r2SCAN shifted to the HSE06 gap predicts that IrSbP (space group P2_1/c, no. 14) has a 589 nm refractive index for polarization 19° off the c-axis of 4.67, a principal refractive index at 589 nm (41° from a) of 5.22 and a refractive index along the b axis at 589 nm of 5.40.
HSE06+D3(BJ) gives CuC2P3 (space group Cmcm) (remark: doubtful: it relaxed to a cell whose proportions differ from the given one's by over 8%) a near-Fermi-level density of states (DOS, window half-width ≈ 0.4 eV) of 0.232 states/eV per atom.
PBEsol predicts that Cd substituting for Nb (4-fold site) in Nb3Si2 (space group P4/mbm) (1 in 18) has a near-Fermi-level density of states (DOS, window half-width ≈ 0.4 eV) of 0.510 states/eV per atom.
HSE06 gives silver beryllium tin telluride (Ag2BeSnTe4) (space group I-42m, no. 121) a calculated E_gap of 0.29 eV.
r2SCAN predicts that a neutral vacancy on the Te sublattice (VTe) (site 2 of 2) in Bi2La6AsTe3 (space group P-1, no. 2) (36-atom cell) has a mean outward NN displacement Δr around the defect of -0.006 Å and a largest atomic shift in the host crystal of 0.040 Å.
r2SCAN+rVV10 with HSE06 band edges gives a NiSi2(111) (Fm-3m)/WS2(0001) (P6_3/mmc) Schottky contact (remark: this method failed a lab check: a barrier's change between two metals on one substrate) a Schottky barrier to the conduction band of 0.524 eV and a Schottky barrier to the valence band of 0.980 eV.
r2SCAN predicts that intermetallic SrCoSn2 (space group Cmcm, no. 63) has an average volume per atom of 23.7 Å^3/atom.
r2SCAN gives lanthanum iron palladium antimonide (LaFePdSb2) (space group P2_1/m, no. 11) a magnitude of the Fe spin magnetic moment with spin-orbit coupling of 2.46 Bohr magnetons.
r2SCAN predicts that ordered LaGa1.5Al2.5 (space group P-4m2, no. 115) has a reflectivity at 450 nm of 61 %, a reflectivity at 550 nm of 58 %, a reflectivity at 633 nm of 62 % and a reflectivity at 650 nm of 63 %.
r2SCAN gives intermetallic PdCu3Al2 (space group C2/m, no. 12) a DOS at the Fermi level of 0.30 per eV per atom.
r2SCAN + SOC gives HgZnTe2 (space group Pmn21) (remark: The undoped crystal's own electrons and holes change the coefficient by 10 μV/K or more up to 10¹⁸ per cm³ at 600 K and up to 10¹⁹ at 900 K, and the second set's often at heavier doping and lower temperature too. Those values, of which some even have their sign reversed, hang on the gap, and on giving electrons and holes the same relaxation time. r2SCAN usually makes a gap too narrow. HSE06 gives these bands a gap of 0.72 eV) a S (undoped, τ ∝ 1/DOS, 300 K) of -553 uV/K, a S (undoped, τ ∝ 1/DOS, 600 K) of -276 uV/K and a S (undoped, τ ∝ 1/DOS, 900 K) of -184 uV/K.
r2SCAN gives an interstitial S atom (S(i)) in orthorhombic Ni4B3 (remark: with one B atom pushed out of its site, with the framework broken) an interstitial sulfur binding energy of -3.79 eV.